DFT results

Within HSE06 with spin-orbit coupling, ZnBeTe₂ in P4̄m2, tetragonal is found to have a coefficient of the k-linear term in the conduction-band-edge spin splitting calculated with HSE06 of 0.19 eV Å, a Rashba contribution to the spin texture at the conduction band edge (HSE06) of 0.00 %, a uniaxial spin fraction at the CB edge (HSE06) of 50 %, a HSE06-calculated overall uniaxial share of spin polarisation at the conduction band edge of 50 %, a HSE06 VBM valley splitting of 0.000 meV and an offset of the smallest direct gap above the band gap from the HSE06 hybrid functional with spin-orbit interaction of 0.29 eV.
Within r2SCAN+rVV10, the Mössbauer hyperfine parameters of 121Sb in AuSbPo in C2/c, monoclinic is found to have an isomer shift at Sb nuclei (InSb standard) of -2.77 mm/s, an antimony nuclear quadrupole coupling e²Qq of 5.55 mm/s, a main component Vzz of the EFG tensor at Sb of -12.7 ×10²¹ V/m² and an EFG asymmetry parameter η at the Sb site of 0.89.
SnC₅Si₂ in I4̄, tetragonal was studied in DFT (LDA), where its E_f equals 0.51 eV per atom.
Within hybrid DFT (HSE06), CuInZrSeS2 in Cmcm is found to have a calculated minimum direct band gap of 1.15 eV and a calculated Eg^SOC of 1.05 eV.
Co(0001) bonded to N-terminated Ta₂N(0001) was studied in r2SCAN+rVV10 (remark: this method failed its lab check), where its reversible work per unit area to separate the interface into two free surfaces equals 2.76 J/m2, its work of adhesion (capped at twice the metal surface energy) equals 2.76 J/m2 and its Young–Dupré contact angle equals 85 degrees.
Cu₃ZnF₇ in R3m, rhombohedral was studied in DFT (r2SCAN) (remark: has imaginary modes; may be too low, without LO-TO splitting), where its high-frequency edge of the phonon DOS equals 571 cm-1.
Within DFT (r2SCAN), Ta2NiRuSn2 in I-42d (at 300 K) is found to have a phonon frequency below which 50% of the heat is carried for a grain size of 100 nm of 78 cm-1 and a phonon frequency below which 90% of the heat is carried for a grain size of 100 nm of 153 cm-1.
Zr₂NbSe₆ in C2/m, monoclinic was studied in r2SCAN+rVV10, where its C44 equals 29.1 GPa, its C55 equals 32.7 GPa, its C66 equals 22.0 GPa, its C15 equals 13.0 GPa, its C25 equals 6.9 GPa and its C35 equals 26.0 GPa.
Within DFT (r2SCAN), Sr2GdTaO6 in P21/c is found to have a main component Vzz of the EFG tensor at Sr of -4.86 ×10²¹ V/m², an EFG asymmetry parameter η at the Sr site of 0.15, a Sr quadrupolar coupling magnitude of 35.8 MHz, a highest nuclear quadrupole resonance frequency of strontium of 5.96 MHz, a main component Vzz of the EFG tensor at Gd of 3.59 ×10²¹ V/m² and an EFG asymmetry parameter η at the Gd site of 0.24.
SrPd₄Ga₆ in P6̄m2, hexagonal was studied in DFT (r2SCAN), where its Bader volume averaged over Sr sites equals 18.2 Å3, its Bader volume averaged over Pd sites equals 20.0 Å3 and its Bader volume averaged over Ga sites equals 15.5 Å3.
CuZn4Al in Fmmm was studied in DFT (r2SCAN), where its shear modulus equals 25.4 GPa, its E-modulus equals 69.7 GPa, its Poisson ratio (ν) equals 0.37, its D_calc equals 6.50 g/cm³, its bulk modulus equals 89.8 GPa and its universal anisotropy index A^U equals 4.4.
Within DFT (r2SCAN), MgNiGa in Imma, orthorhombic is found to have a Ni quadrupolar coupling magnitude of 12.6 MHz, a highest nuclear quadrupole resonance frequency of nickel of 6.44 MHz, a main component Vzz of the EFG tensor at Ga of -6.84 ×10²¹ V/m², an EFG asymmetry parameter η at the Ga site of 0.72, a Ga quadrupolar coupling magnitude of 28.3 MHz and a highest nuclear quadrupole resonance frequency of gallium of 15.3 MHz.
AgSeO4 in Pnma was studied in DFT (r2SCAN), where its main component Vzz of the EFG tensor at Ag equals -13.2 ×10²¹ V/m², its EFG asymmetry parameter η at the Ag site equals 0.14, its main component Vzz of the EFG tensor at Se equals -6.20 ×10²¹ V/m² and its EFG asymmetry parameter η at the Se site equals 0.53.
Within DFT (r2SCAN), Nb₈Al in Fmmm, orthorhombic (remark: metallic, and in good metals electrons carry most of the heat) is found to have a Pugh's ductility index (B/G) of 3.48, a longitudinal sound velocity of 5.43 km/s, a shear sound velocity of 2.47 km/s, an average sound velocity of 2.79 km/s, a ΘD of 318 K and a minimum lattice thermal conductivity of 0.85 W/m·K.
Co3Pt in Pm-3m was studied in DFT (r2SCAN), where its density of states at the Fermi level with spin-orbit coupling equals 0.65 per eV per atom and its cohesive energy Ec including the spin-orbit interaction equals 4.84 eV per atom.
Within hybrid DFT (HSE06), Zr₃V₃C in Fd3̄m, cubic is found to have a DOS within ~0.4 eV of EF of 0.955 states/eV per atom.